DFT results

With MS2, we obtain for rock-salt indium nitride (Fm-3m) a cell volume (Z = 4) of 100.7 Å³.

With r²SCAN, we obtain for Ce2Co5B2 (P6_3/mmc) a cell volume of 437.4 Å³ and a number of formula units Z of 4.

With GGA-PBEsol, we obtain for tantalum nitride (P-62m) a cell volume of 67.45 Å³ and a number of formula units Z of 3.

With GGA-PBE, we obtain for Ba2La7In3O3 (Cmmm) a cell volume (Z = 2) of 834.6 Å³.